First-principles data

Q: What does DFT (r2SCAN) give for BaPd3Cu2 [P6/mmm]?
A: The volume of the conventional unit cell (6 atoms) is 108.8 Å³ and the volume per atom is 18.13 Å³.

Task: estimate the DFT (r2SCAN) result for Li2AgSb [F-43m].
Answer: cell volume V (Z = 4) 289.4 Å³

Task: estimate the r2SCAN+rVV10 result for strontium ruthenium germanide (SrRuGe) [P4/nmm].
Answer: cell volume V 136.5 Å³ and number of atoms in the cell 6

Q: What does DFT-PBEsol give for Na$_{4}$TeSeO$_{6}$ [P3]?
A: The unit cell volume is 177.4 Å³ and the number of atoms in the cell is 12.

Q: What does r2SCAN+D3(BJ) give for Hf2CSe2 [I4/mmm]?
A: The unit-cell volume (Z = 2) is 221.6 Å³.

Q: What does SevenNet-0 (machine-learned potential) give for HfTiNi6 [Cmmm]?
A: The unit cell volume is 197.7 Å³, the number of atoms in the cell is 16 and the volume per atom is 12.36 Å³.

Q: What does r2SCAN+rVV10 give for KTmHgS3 [Cmcm]?
A: The volume of the unit cell is 598.1 Å³ and the number of formula units Z is 4.

Q: What does DFT-PBEsol give for strontium hafnium lead oxide (Sr$_{2}$HfPbO$_{6}$) [Pmm2]?
A: The unit cell volume (Z = 1) is 145.1 Å³ and the volume per atom is 14.51 Å³.

Q: What does DFT (r2SCAN) give for copper chromium telluride (Cu$_{2}$CrTe$_{3}$) [C2/m]?
A: The unit cell volume is 564.0 Å³, the number of formula units Z is 4 and the volume per atom is 23.50 Å³.

Task: estimate the DFT-PBEsol result for TiRuSi2 [Pmn21].
Answer: volume of the unit cell 109.1 Å³ and number of atoms in the cell 8

Q: What does r2SCANh give for Ag$_{31}$N$_{16}$S$_{8}$O$_{16}$I [P1]?
A: The unit cell volume (72 atoms) is 1094 Å³ and the volume per atom is 15.20 Å³.

Q: What does DFT-PBEsol give for SrMgLaIn [P4mm]?
A: The conventional cell volume is 126.7 Å³ and the number of atoms in the cell is 4.

Task: estimate the DFT (r2SCAN) result for the W-Ru-Ni-Al compound WRu$_{2}$Ni$_{3}$Al$_{4}$ [P4mm].
Answer: volume of the unit cell 127.0 Å³ and number of formula units Z 1

Task: estimate the PBE+D3(BJ) result for gallium aluminum arsenide (GaAlAs$_{2}$) [P3m1].
Answer: volume of the unit cell 91.36 Å³ and number of formula units Z 1

Task: estimate the rVV10 result for KOsOBr$_{4}$ [C2/m].
Answer: unit-cell volume 356.1 Å³ and number of atoms in the cell 14

Q: What does DFT (LDA) give for GaBAsSb [R3m]?
A: The volume of the unit cell (hexagonal axes) is 229.3 Å³ and the number of atoms in the cell is 12.

Q: What does DFT-PBEsol give for scandium cadmium vanadium oxide (ScCd$_{2}$VO$_{6}$) [P4/mmm]?
A: The unit cell volume is 117.1 Å³, the number of atoms in the cell is 10 and the volume per atom is 11.71 Å³.

Q: What does DFT (r2SCAN) give for manganese telluride (Mn$_{2}$Te$_{3}$) [P2$_{1}$/m]?
A: The volume of the unit cell is 267.6 Å³ and the number of formula units Z is 2.

Task: estimate the DFT-PBEsol result for strontium copper silicide (SrCuSi) [P4/nmm].
Answer: unit cell volume (Z = 2) 126.0 Å³

Task: estimate the r2SCAN+D3 result for Tl2SeO4 [Pnma] (remark: D3 may have made this false).
Answer: unit cell volume 520.0 Å³ and number of atoms in the cell 28

Task: estimate the optB86b-vdW result for Sc2ZnGeO6 [R3].
Answer: unit cell volume (hexagonal axes) 328.5 Å³ and number of atoms in the cell 30

Task: estimate the hybrid DFT (HSE06) result for the Hf-Pd-Fe-Ga compound HfPdFeGa [F$\bar{4}$3m] (remark: not the ground state).
Answer: unit cell volume 248.8 Å³ and number of atoms in the cell 16

Task: estimate the DFT (LDA) result for cadmium zinc oxide (CdZn$_{3}$O$_{4}$) [P3m1].
Answer: conventional cell volume 99.46 Å³ and number of formula units Z 1

Q: What does DFT (r2SCAN) give for titanium manganese cobalt silicide (TiMn$_{4}$Co$_{8}$Si$_{3}$) [Pm$\bar{3}$m]?
A: The unit cell volume (16 atoms) is 180.0 Å³.

Task: estimate the DFT (LDA) result for C22H12Te4 [P-1].
Answer: unit cell volume (76 atoms) 906.5 Å³ and volume per atom 11.93 Å³

Q: What does DFT (r2SCAN) give for the Co-Be compound Co$_{3}$Be [P4/mmm]?
A: The volume of the unit cell (4 atoms) is 39.56 Å³.

Task: estimate the GFN1-xTB (tight binding) result for ordered In$_{0.6}$Al$_{0.4}$P$_{0.6}$As$_{0.4}$ [R3m].
Answer: cell volume V (hexagonal axes) 734.2 Å³, number of atoms in the cell 30 and volume per atom 24.47 Å³

Task: estimate the DFT (LDA) result for isoferroplatinum (FePt$_{3}$) (remark: not the ground state).
Answer: volume of the conventional unit cell (Z = 1) 56.05 Å³

Q: What does DFT-PBEsol give for scandium indium nitride (ScInN$_{2}$) [Pmn2$_{1}$]?
A: The unit cell volume is 118.3 Å³ and the number of formula units Z is 2.

Task: estimate the r2SCAN+rVV10 result for strontium chromate(VI) [I4$_{1}$/amd].
Answer: unit cell volume (24 atoms) 364.6 Å³

Task: estimate the DFT (r2SCAN) result for silver tin antimonide (Ag$_{4}$SnSb) [P4mm].
Answer: volume of the conventional unit cell (6 atoms) 124.7 Å³ and volume per atom 20.78 Å³

Q: What does PET-OMAD-S+D3(BJ) (machine-learned potential) give for Al$_{4}$AsP$_{3}$ [P$\bar{4}$3m]?
A: The cell volume V is 164.0 Å³ and the number of formula units Z is 1.